Calculated properties

| Crystal | Symmetry | System | Theory | Remark | Result |
|---|---|---|---|---|---|
| Y5P4Se | Immm, #71 | - | DFT (r2SCAN) | - | resistivity times mean free path along worst axis 45.0 ×10⁻¹⁶ Ω m² |
| Hf4CN3 | Amm2, #38 | - | DFT-PBEsol | - | phonon-limited resistivity at 300 K 63.5 μΩ cm |
| NbRh6Pt2 | C2/m, #12 | - | DFT (r2SCAN) | - | reflectance (450 nm) 70 %; reflectance (550 nm) 72 %; reflectance (633 nm) 72 %; reflectance (650 nm) 73 % |
| BaNi2Ga2 | Fddd, #70 | - | DFT (r2SCAN) | - | reflectance (450 nm) 42 %; reflectance (550 nm) 45 %; reflectance (633 nm) 53 %; reflectance (650 nm) 56 % |
| Y8CuSe4S3 | R-3m, #166 | - | DFT (r2SCAN) | - | permittivity at 633 nm (ε1) -3.6; permittivity at 633 nm (ε2) 6.4 |
| SrTa2N4 | Cmcm, #63 | n-type carriers | r2SCAN + spin-orbit coupling | The undoped crystal's own electrons and holes change the coefficient by 10 μV/K or more up to 10¹⁸ per cm³ at 600 K and up to 10¹⁹ at 900 K, and the second set's often at heavier doping and lower temperature too. Those values hang on the gap, and on giving electrons and holes the same relaxation time. r2SCAN usually makes a gap too narrow. HSE06 gives these bands a gap of 1.15 eV | Seebeck coefficient at 600 K (doping 1e+18 per cm³) -477 μV/K; Seebeck coefficient at 600 K (doping 1e+19 per cm³) -312 μV/K; Seebeck coefficient at 600 K (doping 1e+20 per cm³) -134 μV/K |
| Ag2HgGeS4 | Pc, #7 | neutral S vacancy defect, Wyckoff 2a, (x, y, z) = (0.83, 0.33, 0.73), S-rich chemical potentials | DFT (r2SCAN) | - | unrelaxed formation energy 2.76 eV; change of net moment 0.0 μB |
| Ce6WO12 | R-3, #148 | - | hybrid DFT (HSE06) | - | sizes of the largest moments within atomic spheres (Ce) 0.90 μB |
| Li3OsBr8 | C222 | - | r2SCAN+rVV10 | - | Neel temperature 65 K; mean field temperature 99 K; Curie Weiss temperature -121 K; magnon bandwidth 19 meV; fastest magnon speed 13 km/s; slowest magnon speed 7.3 km/s |
| Y5Ga3 | C2/m, #12 | neutral Ga vacancy defect, Ga-rich chemical potentials, position 8j, (x, y, z) = (0.2, 0.3, 0.79) | DFT (r2SCAN) | - | defect formation energy 2.24 eV |
| ordered Na0.25Li0.75Cl0.5I0.5 | C2, #5 | - | DFT (r2SCAN) | - | density 2.719 g/cm³; mean distance to the nearest neighbour 2.512 Å; lattice constant a 13.27 Å; lattice constant b 5.929 Å; lattice constant c 6.280 Å; β of the conventional cell 114.3 ° |
| SrPd2S3 | P4_12_12, #92 | - | DFT (r2SCAN) | - | electron density of states mass 3.5 m_e; effective density of conduction states at 300 K 1.6e+20 per cm³; distance to the next conduction band 0.00 eV; hole mass 1.4 m_e; hole density of states mass 1.5 m_e; effective density of valence states at 300 K 4.6e+19 per cm³ |
| La9Ni5O19 | Fmm2, #42 | - | hybrid DFT (HSE06) | - | calculated least direct gap 1.72 eV |
| CaPb2Te3 | - | (010)-oriented film, about 10 Å thick, with zinc in place of the outermost calcium | HISS | - | electron affinity 4.36 eV |
| NaSr3SbO6 | R-3c, #167 | - | DFT (r2SCAN) | - | rms displacement along one axis at 298 K (Na) 0.098 Å; rms displacement along one axis at 298 K (Sr) 0.077 Å; rms displacement along one axis at 298 K (Sb) 0.057 Å; rms displacement along one axis at 298 K (O) 0.086 Å |
| P63/mcm Ta5N6(0001) on Fm-3m Ca(111) | - | - | r2SCAN+rVV10 | - | work of separation 2.31 J/m²; shortest distance across 2.33 Å; contact potential 0.84 eV |
| Ag2V2O7 | C2/c, #15 | - | r2SCAN+U | - | net moment 0.00 μB/atom |
| tetragonal BaO2 | I4/mmm | (100) surface, 15.1 Å film | hybrid DFT (HSE06) | - | calculated band gap 3.13 eV |
| TaW2B6 | R-3m, #166 | -1% strain applied along the [11-20] axis | DFT (r2SCAN) | - | density of states within about 0.2 eV of the Fermi level 0.285 states/eV per atom; energy relative to the unstrained cell 1.327 meV/atom; uniaxial stress, positive in tension -5.129 GPa |
| ordered Cd0.25Hg0.75Te | I-42m, #121 | -2% isotropic strain within the (100) plane | DFT (r2SCAN) | - | energy relative to the unstrained cell 3.373 meV/atom; mean in-plane stress, positive in tension -0.787 GPa |
| Ti4Mo2Ga3C3 | C2/c, #15 | - | DFT (r2SCAN) | - | electrons per atom (filled shells, Ga 4p) 2.2; band centre from the Fermi level (filled shells, Ga 4p) -3.08 eV; electrons per atom (filled shells, C 2p) 3.2; band centre from the Fermi level (filled shells, C 2p) -4.45 eV |
| Zr6P2O | C2/m, #12 | - | DFT (r2SCAN) | metallic, and in good metals electrons carry most of the heat | bulk over shear modulus 1.99; longitudinal sound speed 6.15 km/s; transverse sound speed 3.37 km/s; mean sound speed 3.76 km/s; Debye temperature 429 K; minimum lattice thermal conductivity 1.1 W/(m K) |
| NbNi12Sb3 | P4/mmm | - | DFT (r2SCAN) | - | volume 12.5 Å³/atom |
| monoclinic ZrO2 | P2_1/c, #14 | Ta–Y defect pair (Ta(Zr)–Y(Zr)) | DFT (r2SCAN) | - | binding energy (positive if they attract) (Ta_Zr(+1) + Y_Zr(-1) → Ta_Zr–Y_Zr(0)) 0.25 eV; binding energy (positive if they attract) (Ta_Zr(0) + Y_Zr(-1) → Ta_Zr–Y_Zr(-1)) 0.09 eV |
| Ge2C | I-4m2, #119 | - | SG4 | - | volume 14.8 Å³/atom |
| ScTi5N3 | Imma, #74 | neutral N vacancy defect, nitrogen-rich environment | DFT (r2SCAN) | - | defect formation energy 4.76 eV |
| Cs2SrH4 | I4/mmm, #139 | - | sX-LDA | - | volume 24.1 Å³/atom |
| CdZn4Te4S | Imm2 | - | r2SCAN+rVV10 | - | distance to the next valence band 0.08 eV |
| X1-Lu2SiO5 | - | substitutional N on the O site, 4e site (0.29, 0.06, 0.3) | r2SCAN with HSE06 band edges | - | unpaired electrons (charge +1) 2; unpaired electrons (charge 0) 1; unpaired electrons (charge -1) 0.00 |
| ditungsten boride (101) (I4/mcm)/barium hexafluorosilicate (11-20) (R-3m) | - | - | r2SCAN+rVV10 with HSE06 band edges | this method failed a lab check: a barrier's change between two metals on one substrate | electron barrier 3.43 eV; hole barrier 6.88 eV |
| La8Au2In | C2/m | - | DFT (r2SCAN) | - | states at the Fermi level per eV per atom of its element (La 5d) 1.08; states at the Fermi level per eV per atom of its element (La 4f) 0.12; states at the Fermi level per eV per atom of its element (Au 5d) 0.092; states at the Fermi level per eV per atom of its element (In 5s) 0.031; states at the Fermi level per eV per atom of its element (In 5p) 0.47 |
| Ag2SiSe3 | P2_1/c, #14 | - | DFT (r2SCAN) | - | calculated band gap 1.14 eV |